DFT results

Crystal & Symmetry & Method & Bulk modulus B$_{0}$ [GPa] \\
\hline
Au$_{2}$IrMg$_{8}$ & C2/m, No. 12 & r²SCAN & 65 \\
AgAsS$_{2}$ & C2/c, No. 15 & r²SCAN & 45 \\